With r2SCAN, we obtain for ZrTi2 (space group P6/mmm) a unit cell volume (Z = 1) of 58.03 Å³. With r2SCAN, we obtain for cubanite (Fe$_{2}$CuS$_{3}$) a unit cell volume of 441.1 Å³ and a number of atoms in the cell of 24. With r²SCAN+rVV10, we obtain for Ac$_{3}$SiSe$_{2}$ (space group Immm) a unit cell volume (Z = 2) of 390.0 Å³. Calculations on AlCuAg$_{2}$ (space group P4/mmm) with PET-OMat-S (machine-learned potential) yield a cell volume (4 atoms) of 62.32 Å³. With PBE, we obtain for MgKP (space group P4/nmm) a unit cell volume (Z = 2) of 152.2 Å³ and a volume per atom of 25.37 Å³. With r²SCAN+rVV10, we obtain for tetragonal lead(II) titanate a volume of the unit cell of 62.68 Å³, a number of atoms in the cell of 5 and a volume per atom of 12.54 Å³. Calculations on SnSTe (space group P21/m) with SCAN+rVV10 yield a unit-cell volume (6 atoms) of 171.7 Å³. With r2SCAN, we obtain for Sc3BiAs4O16 (space group P2) a unit cell volume of 271.4 Å³, a number of formula units Z of 1 and a volume per atom of 11.31 Å³. With MACE-MPA-0 (machine-learned potential), we obtain for paraelectric SnPS$_{3}$ a cell volume V (Z = 4) of 493.6 Å³. With r2SCAN, we obtain for half-Heusler PtMnSb a cell volume (Z = 4) of 239.8 Å³ and a volume per atom of 19.98 Å³. With r2SCAN, we obtain for UAsSe (space group P4/nmm) a volume of the unit cell (Z = 2) of 138.9 Å³. With LDA, we obtain for barium monosilicide (BaSi) (space group Cmcm) a unit cell volume of 234.8 Å³, a number of formula units Z of 4 and a volume per atom of 29.35 Å³. Calculations on In$_{2}$B$_{3}$NSb$_{4}$ (space group R3m) with MACE-MPA-0 (machine-learned potential) yield a cell volume (hexagonal axes, Z = 3) of 606.2 Å³ and a volume per atom of 20.21 Å³. Calculations on PtMo (space group Amm2) with OFR2 yield a unit-cell volume of 180.7 Å³ and a number of formula units Z of 6. Calculations on Ti2VGe2 (space group P4/mbm) with PET-OMat-S (machine-learned potential) yield a conventional cell volume (Z = 2) of 155.0 Å³. Calculations on zinc-blende CdSe (space group F-43m) with PBE yield a unit-cell volume (Z = 4) of 238.5 Å³.